Hg6InAs3Se12 (space group R3m) was studied in r²SCAN+rVV10, where its conventional cell volume (hexagonal axes, Z = 3) equals 2083 Å³ and its volume per atom equals 31.56 Å³.
Hf4CuP (space group P4/mcc) was studied in r²SCAN+rVV10, where its conventional cell volume (12 atoms) equals 214.6 Å³ and its volume per atom equals 17.88 Å³.
Within HSE06+D3, LuScH2Br4 (space group P-6) is found to have a conventional cell volume of 498.6 Å³, a number of formula units Z of 3 and a volume per atom of 20.78 Å³.
GaAl4Sb3As2 (space group R3m) was studied in r2SCAN, where its conventional cell volume (hexagonal axes) equals 803.6 Å³ and its number of atoms in the cell equals 30.
Within r²SCAN+rVV10, HgZnSi2As4 (space group I-4) is found to have a conventional cell volume of 359.2 Å³ and a number of formula units Z of 2.
Zr3C2 (space group R-3m) was studied in r²SCAN+SOC, where its conventional cell volume (hexagonal axes, 15 atoms) equals 235.8 Å³.
Within r²SCAN+rVV10, Ta2Co2GeSi (space group Pmc21) is found to have a conventional cell volume of 159.7 Å³ and a number of formula units Z of 2.
Within r²SCAN+SOC, Ti5Ir (space group Cmmm) is found to have a conventional cell volume of 194.1 Å³, a number of atoms in the cell of 12 and a volume per atom of 16.18 Å³.
Within HISS, LiRuF6 (space group R-3) is found to have a conventional cell volume (hexagonal axes) of 326.6 Å³, a number of atoms in the cell of 24 and a volume per atom of 13.61 Å³.
LiHf4As3 (space group P-31m) was studied in r2SCAN, where its conventional cell volume equals 285.6 Å³ and its number of atoms in the cell equals 16.
Within r2SCAN, δ-K3AlF6 is found to have a conventional cell volume (40 atoms) of 624.4 Å³ and a volume per atom of 15.61 Å³.
Within rVV10, C24H28N2O4 (space group C2/c) is found to have a conventional cell volume (232 atoms) of 2080 Å³ and a volume per atom of 8.964 Å³.
L12 TiCo3 (space group Pm-3m) was studied in PBEsol, where its conventional cell volume equals 44.58 Å³ and its number of formula units Z equals 1.
Within r2SCAN, Ti2SiMoC4 (space group P3m1) is found to have a conventional cell volume (16 atoms) of 197.5 Å³ and a volume per atom of 12.34 Å³.
Within r2SCAN, TaAs (space group P-62m) is found to have a conventional cell volume of 119.4 Å³ and a number of formula units Z of 3.
Within PET-OMat-S (machine-learned potential), CoCuSnBi (space group P3m1) is found to have a conventional cell volume of 76.81 Å³ and a number of formula units Z of 1.